Crystal & Symmetry & Functional & Result \\
\hline
RbRuS2 & C2/c & DFT (PBEsol) & volume of the unit cell 400.1 Å³; number of atoms in the cell 16 \\
o-hafnium oxide & Pca2$_{1}$ & DFT (PBEsol) & volume of the conventional unit cell 132.1 Å³; number of formula units Z 4 \\
orthorhombic TiMoN$_{2}$ & Pmmn & r²SCANh & cell volume V 76.56 Å³; number of formula units Z 2 \\
rhombohedral ordered Ca$_{0.5}$Sr$_{0.5}$S$_{0.5}$Te$_{0.5}$ & R3m & HSE06 hybrid DFT & conventional cell volume (hexagonal axes, 12 atoms) 357.8 Å³ \\
MgSn2As2 & Cmc21 & DFT (PBEsol) & cell volume V 482.4 Å³; number of formula units Z 4 \\
Zr3C2 & P-3m1 & PET-MAD-S 1.6 (machine-learned potential) & unit cell volume (Z = 1) 80.01 Å³; volume per atom 16.00 Å³ \\
indium phosphide & - & r²SCAN+rVV10 & unit cell volume 203.9 Å³; number of formula units Z 4 \\
cubic Li$_{4}$(BH$_{4}$)(NH$_{2}$)$_{3}$ & I2$_{1}$3 & r2SCAN meta-GGA & volume of the conventional unit cell 1148 Å³; number of atoms in the cell 144; volume per atom 7.970 Å³ \\
CdZnTe2 & P3m1 & DFT-LDA & unit cell volume (4 atoms) 121.4 Å³ \\
PtSnS4 & C2/m & PET-OMAD-S+D3(BJ) (machine-learned potential) & conventional cell volume 228.8 Å³; number of formula units Z 2 \\
cubic lead hafnate & - & PET-OMAD-S (machine-learned potential) & cell volume V 69.38 Å³; number of formula units Z 1; volume per atom 13.88 Å³ \\
orthorhombic Rb$_{4}$CuO$_{2}$I$_{2}$ & Fmmm & r²SCAN+rVV10 & unit cell volume (Z = 8) 2304 Å³ \\